compound; space group; system; theory; result
Ni5P2; P63cm; (10-11) face, outermost layer Ni, subsurface NiP, Ni and P and, on the other side, outermost layer Ni, subsurface NiP and Ni2P; r2SCAN meta-GGA; "average surface energy 1.73 J/m2; average isotropic surface stress (positive = tensile) 1.7 N/m"
CaAu5Zn; I-4m2; (101) face, outermost layer Zn, subsurface 2 Au and, on the other side, outermost layer Ca, subsurface Au; r2SCAN meta-GGA; "average surface energy 0.98 J/m2; average isotropic surface stress (positive = tensile) 0.9 N/m"
Ti2Co2Ir2GaAl; P-4m2; (100) face, outermost layer TiCoIrAl, subsurface TiCoIrGa and, on the other side, outermost layer TiCoIrGa, subsurface TiCoIrAl; r2SCAN meta-GGA; "average surface energy 2.31 J/m2; average isotropic surface stress (positive = tensile) 3.3 N/m"
Bi4GeS7; P-3m1; (0001) surface, ending in S over Bi, S and Ge and, on the other side, ending in S over Bi, S and Bi; r2SCAN+rVV10; "average surface energy 0.14 J/m2; cleavage energy per unit area 18.0 meV/Å^2; average isotropic surface stress (positive = tensile) 0.1 N/m"
Y3Mg3PdGa2; P-62m; (10-10) face, outermost layer a half layer of Mg, subsurface Ga and, on the other side, outermost layer a half layer of Mg, subsurface YMgPd; r2SCAN meta-GGA; "average surface energy 1.29 J/m2; average isotropic surface stress (positive = tensile) 0.7 N/m"
Nb3S5; P1; (21-2) surface, ending in NbS5 over 5 Nb and, on the other side, ending in 5 S over 5 Nb; r2SCAN meta-GGA; "average surface energy 1.33 J/m2; average isotropic surface stress (positive = tensile) 0.5 N/m"
Ba3LaPt2O9; C2/c; (001) face, outermost layer O, subsurface BaO and, on the other side, outermost layer La, subsurface O; r2SCAN meta-GGA; "average surface energy 1.29 J/m2; average isotropic surface stress (positive = tensile) 1.1 N/m"
Zr4N3; I4/mmm; (101) face, outermost layer Zr, subsurface ZrN and, on the other side, outermost layer ZrN, subsurface ZrN and ZrN; r2SCAN meta-GGA; "average surface energy 2.22 J/m2; average isotropic surface stress (positive = tensile) 2.1 N/m"
Zr6Ru7Al16; Fm-3m; (110) surface, ending in Zr2Ru3Al8 over 2 Al and, on the other side, ending in 2 Al over 2 Zr; r2SCAN meta-GGA; "average surface energy 1.95 J/m2; average isotropic surface stress (positive = tensile) 2.0 N/m"
CaLaFeSbO6; P1; (1-11) face, outermost layer O, subsurface FeSb and, on the other side, outermost layer O, subsurface O and La; r2SCAN+U; "average surface energy 1.08 J/m2; energy of filled surface states above the top of the valence band 0.27 eV; lowest empty surface level below the bottom of the conduction band 0.99 eV; average isotropic surface stress (positive = tensile) 0.8 N/m"
Bi2S3; C2/m; (001) face, outermost layer Bi, subsurface S and, on the other side, outermost layer S, subsurface Bi; r2SCAN+rVV10; "average surface energy 0.50 J/m2; average isotropic surface stress (positive = tensile) 0.0 N/m"
ScRhZn4; F-43m; (110) surface, ending in ScRhZn2 over 2 Zn and, on the other side, ending in 2 Zn over ScRhZn2; r2SCAN meta-GGA; "average surface energy 1.66 J/m2; average isotropic surface stress (positive = tensile) 1.4 N/m"